When RbLiO in P4/nmm is calculated with PET-OMAD-S (machine-learned potential) (remark: doubtful: it relaxed to a cell whose proportions differ from the given one's by over 8%), the unit cell volume (6 atoms) is 103.9 Å³.
We ran B3LYP on PbO-type FeTe and found that its unit cell volume is 205.9 Å³, its number of atoms in the cell is 4 and its volume per atom is 51.48 Å³.
When VMo$_3$Cu$_4$Al$_4$ in I4mm is calculated with r²SCAN+SOC, the conventional cell volume is 332.8 Å³ and the number of formula units Z is 2.
We ran WC on TiNbMoSi$_6$ in P2 and found that its conventional cell volume is 125.3 Å³ and its number of formula units Z is 1.
We ran LDA on SiTe$_2$ in P2$_1$/c and found that its cell volume V is 377.8 Å³ and its number of formula units Z is 4.
When NiGe$_2$ in Fm$\bar{3}$m is calculated with r2SCAN, the unit cell volume (Z = 4) is 183.5 Å³ and the volume per atom is 15.29 Å³.
When SrMgZnN$_2$ in P2/c is calculated with MACE-MPA-0 (machine-learned potential), the unit-cell volume is 282.8 Å³ and the number of atoms in the cell is 20.
When CsNi$_2$SiO$_3$(AsO$_4$) in R$\bar{3}$ is calculated with r²SCAN+U+rVV10, the conventional cell volume (hexagonal axes, 72 atoms) is 923.0 Å³.